aluminum molybdate [R-3, no. 148]
functional: r2SCAN meta-GGA
EST (hole): 0.54 eV
position of the hole polaron level relative to the valence band edge: 1.48 eV

β-molybdenum disilicide [P6_222, no. 180]
functional: r2SCAN meta-GGA
mass density: 6.33 g/cm³
energy relative to competing phases: 30 meV atom⁻¹
cohesive energy per atom: 5.43 eV atom⁻¹
measured: density 6.29 g/cm³ (C40, hexagonal, X-ray)

CoBrCl [I2_12_12_1, no. 24]
functional: r²SCAN+U+rVV10
mass density: 3.62 g/cm³
energy relative to competing phases: 62 meV atom⁻¹

rocksalt zirconium carbide, ε_[110] = +1.5%, uniaxial
functional: DFT (PBEsol)
mass density: 6.681 g/cm³
mean nearest-neighbour (NN) spacing: 2.329 angstrom
shortest center-to-vertex distance in the Zr coordination polyhedron: 2.329 angstrom
distance from zirconium to the furthest atom in its first coordination sphere: 2.347 angstrom
average lateral strain: -0.318 %
measured: unstrained ZrC (fcc, Fm-3m): density 6.7 g/cm³

Ca2MgH4Te [P4/mmm, no. 123]
functional: HSE06 hybrid DFT
calculated Eg^dir: 2.24 eV

Ca2Mn2CuAs3 [P6_3/mmc, no. 194]
functional: r2SCAN meta-GGA
mean atomic volume: 20.9 A^3/atom

InZrS2 [R-3m]
functional: r2SCAN meta-GGA
ΔHf: -1.32 eV atom⁻¹

LaPdSbO6 [P312, no. 149], (2-1-12) face
functional: band alignment in G0W0 (on r²SCAN's bands)
E_vac − E_VBM at the G0W0 level: 7.88 eV
electron affinity χ of the lowest-energy surface from G_0W_0: 4.13 eV